Crystal & Space group & Case & Method & Remark & Result \\
\hline
K2TiSi3O9 & P63/m & - & r2SCAN meta-GGA & - & K0 80 GPa \\
LaY2Ni4Zn2 & C2/m & (001) surface, ending in Y over Ni & r2SCAN meta-GGA & - & displacement of surface yttrium atoms away from the middle of the slab -0.01 angstrom \\
Ge→As substitution at the NiGe(101)/Ge(111) junction interface & - & 2D concentration of 1.79×10¹⁴ atoms per cm² & r2SCAN meta-GGA & a lone dopant may differ; an idealized interface; this method failed its lab check & ΔE vs. main interface site (Ge site, Ge interior) 1.31 eV; energy change on moving the solute from the main interface site to a substitutional site in the 6th Ge atomic layer 1.21 eV; solute energy relative to the main interface site (Ge site, third atomic layer on the Ge side) 1.03 eV; energy difference ΔE for Ge-site substitution in the first Ge atomic layer, measured from the main interface site 0.75 eV; energy on the Ge site in the first atomic layer of NiGe relative to the main interface site 0.00 eV; energy difference ΔE (Ge site in the 2nd NiGe atomic plane minus main interfacial site) 0.65 eV \\
tetragonal Ag2BeSiS4 & I-4 & Ag vacancy defect (Vac_{Ag}), 2c site (0, 0.5, 0.25) & HSE06 hybrid DFT & - & (0/-1) level relative to the valence band maximum 0.19 eV; (0/-1) level's depth below the conduction band minimum 3.19 eV \\
orthorhombic scandium tantalum iridium antimonide (ScTaIr2Sb2) & Pmn2_1 & free holes & HSE06 with spin–orbit coupling & - & thermopower S with 1e+18 carriers/cm³ at room temperature 480 μV/K; thermopower S with 1e+19 carriers/cm³ at room temperature 286 μV/K; thermopower S with 1e+20 carriers/cm³ at room temperature 114 μV/K; thermopower S with 1e+21 carriers/cm³ at room temperature 27 μV/K \\
tetragonal Sc2RuRh intermetallic & P4/mmm & - & r2SCAN meta-GGA & - & real permittivity ε′ at 633 nm -0.54; imaginary dielectric function ε2(633 nm) 10 \\
rhombohedral calcium indium titanium oxide (CaIn2TiO6) & R3 & T = 600 K & r2SCAN meta-GGA & - & lattice thermal conductivity 3.7 W m-1 K-1; lattice thermal conductivity κ_pure of isotopically pure material 3.7 W m-1 K-1; lattice thermal conductivity of a polycrystal with 100 nm grains 2.7 W m-1 K-1; lattice thermal diffusivity 1.2 mm²/s; constant-volume heat capacity 3.12 MJ/(m³ K); heat-capacity-weighted phonon–phonon linewidth in per cent of frequency 5.5 \\
monoclinic Na2EuIO6 & P2_1/c & 151Eu Mössbauer resonance & r2SCAN meta-GGA & - & isomer shift (IS) at the Eu site relative to EuF3 1.7 mm/s \\
ScMn5Ga7 & Imm2 & - & r2SCAN meta-GGA & - & shortest Mn–Ga bond length 2.54 angstrom; smallest manganese–manganese separation d_min 2.58 angstrom; shortest Sc–Ga bond length 2.90 angstrom \\
CuCoSnTe4 & Imma & - & r2SCAN meta-GGA & - & atomic volume 26.2 Å³ per atom \\
rhombohedral aluminum germanide (Al6Ge5) & R-3c & N-for-Ge substitution (N_{Ge}), 12c site (0, 0, 0.14) & r2SCAN with HSE06 band edges & further charges may be stable & zero-phonon line for hole capture in charge state 0 0.44 eV; Franck–Condon shift for hole capture at charge 0 0.07 eV; PL peak position for radiative hole capture by the 0 charge state 0.38 eV; emission FWHM at room temperature for hole capture in charge state 0 0.14 eV \\
C12H16Cl2CuN4O2 & P-1 & - & r2SCAN meta-GGA & - & maximum atom-resolved spin moment 0.604 Bohr magnetons \\
tetragonal yttrium scandium indium nitride (Y2ScInN4) & I4/mmm & - & DFT (PBEsol) & - & atomic volume 13.2 Å³ per atom \\
hexagonal titanium platinum silicide (TiPtSi) & P-62m & - & BLYP & - & atomic volume 15.9 Å³ per atom \\
monoclinic calcium aluminum titanium oxide (CaAl2TiO6) & C2/c & - & HSE06 hybrid DFT & - & calculated Eg^dir 5.68 eV; calculated energy gap including spin-orbit interaction 5.62 eV \\
NbVFe & Imma & -1.2% biaxial strain in the (010) plane & r2SCAN meta-GGA & - & minimum optical phonon frequency ω_min at the Γ point (imaginary modes negative) 109.1 1/cm \\
monoclinic lanthanum gold nitride (La3Au2N) & C2/c & - & r2SCAN meta-GGA & - & DOS(EF) 0.58 per eV per atom \\
tetragonal Zr8Bi intermetallic & I4/mmm & (301) face & r2SCAN meta-GGA & - & vacuum work function 4.08 eV \\
C12H14CuN4O5 & C2 & - & r2SCAN+rVV10 & - & shortest O–H bond length 0.97 angstrom; shortest N–H bond length 1.01 angstrom; shortest C–H bond length 1.08 angstrom; shortest C–O bond length 1.24 angstrom; shortest C–N bond length 1.34 angstrom; shortest Cu–N bond length 1.97 angstrom \\
orthorhombic sodium silver fluoride (NaAg3F4) & Pmmn & - & r2SCAN meta-GGA & - & Vzz(Na) -0.46 ×10²¹ V/m²; ηQ(Na) 0.78; magnitude of the Na quadrupole coupling constant 1.16 MHz; highest ν_NQR(Na) 0.635 MHz \\
monoclinic Fr2SiO3 & C2/m & - & DFT (PBEsol) & - & enthalpy of formation -2.26 eV/atom \\
monoclinic EuHfGe2O7 & C2 & - & r2SCAN meta-GGA & - & ωp 0.64 eV; vF,rms 1.34 ×10⁵ m/s; interconnect figure of merit ρλ 351 ×10⁻¹⁶ Ω m²; lowest free-carrier plasma energy 0.61 eV; largest intraband plasma frequency 0.67 eV; ρλ product along the best axis 325 ×10⁻¹⁶ Ω m² \\
orthorhombic cesium cerium copper sulfide (CsCe2CuS4) & Cmcm & - & r2SCAN+rVV10 & - & occupied Cu 3d band centre relative to the VBM -2.51 eV; number of electrons in occupied 3p states per S atom 4.8; occupied S 3p band centre relative to the VBM -3.48 eV \\
Ba3Fe3TaSi2O14 & P321 & - & r2SCAN+U & - & Fe-projected spin moment magnitude from a calculation with spin-orbit coupling 3.81 Bohr magnetons; net spin magnetisation including spin-orbit coupling 5.00 μB per formula unit \\
rhombohedral barium tin arsenide (BaSn3As3) & R-3 & - & r2SCAN+rVV10 & - & maximum ρλ over the transport axes 486 ×10⁻¹⁶ Ω m² \\
triclinic BaAu2Te2S6 & P-1 & - & r2SCAN+rVV10 & - & E_above_hull 141 meV/atom; atomisation energy per atom 3.42 eV/atom; ρ 4.84 g/cm3; formation energy E_f calculated with spin–orbit coupling (SOC) -0.382 eV/atom \\
Hg2SeTe & P3m1 & +0.75% uniaxial strain along [1-100] & r2SCAN meta-GGA & - & atomic volume 32.6 Å³ per atom \\
trigonal zirconium palladium oxide (ZrPd2O6) & P-31m & - & MS2 & - & directionally averaged hole effective mass (harmonic mean) 1.448 m_e \\
orthorhombic strontium terbium aluminum selenide (Sr2TbAlSe5) & Cmc2_1 & Co-for-Al substitution (Co_{Al}) & HSE06 hybrid DFT & 4f levels left out & (0/-1) level relative to the valence band maximum 0.31 eV; (0/-1) level's depth below the conduction band minimum 2.15 eV \\
LiRhSe2 & P-3m1 & - & r2SCAN with spin–orbit coupling & - & spin-orbit-induced spin splitting in the valence band 0.00 meV; coefficient α of the SOC-induced valence-band spin splitting 0.00 eV Å; spin-splitting energy ΔE (CB) 0.00 meV; spin-splitting coefficient α for conduction electrons 0.00 eV Å \\
trigonal sodium iridium sulfide (NaIrS2) & P-3m1 & (11-20) face, 7.3 Å thick & r2SCAN meta-GGA & - & average nearest-neighbor distance ⟨dNN⟩ 2.415 angstrom; vertical distance between the film's topmost and bottommost nuclei 5.614 angstrom; shortest nearest-neighbor distance 2.262 angstrom \\
hexagonal FeGa2Al6 intermetallic & P-62m & - & r2SCAN meta-GGA & - & ωp 4.85 eV; vF,rms 7.84 ×10⁵ m/s; interconnect figure of merit ρλ 17.4 ×10⁻¹⁶ Ω m²; lowest free-carrier plasma energy 2.91 eV; largest intraband plasma frequency 7.32 eV; ρλ product along the best axis 8.10 ×10⁻¹⁶ Ω m² \\